- NbO8TiZr2 in I-4: SevenNet-0 (machine-learned potential) lowest optical-branch frequency at the BZ center (negative for an imaginary mode) 18.94 cm^-1
- ScYN2 in P4/nmm: DFT (PBEsol) lowest optical-branch frequency at the BZ center (negative for an imaginary mode) 135.1 cm^-1
- PbF2 in Fm-3m: DFT (PBEsol) lowest optical-branch frequency at the BZ center (negative for an imaginary mode) 109.2 cm^-1
- ordered AlAs0.5Sb0.5 in P-4m2, -2.4% uniaxial strain along [001]: DFT (PBEsol) lowest optical-branch frequency at the BZ center (negative for an imaginary mode) 71.58 cm^-1, average lattice thermal conductivity at 300 K 34.86 W m-1 K-1, in-plane (⊥ c) lattice thermal conductivity at 300 K 37.28 W m-1 K-1, lattice thermal conductivity κ_L along c at 300 K 30.02 W m-1 K-1, lattice thermal conductivity (κ_xx + κ_yy + κ_zz)/3 at 300 K with one isotope per element 35.41 W m-1 K-1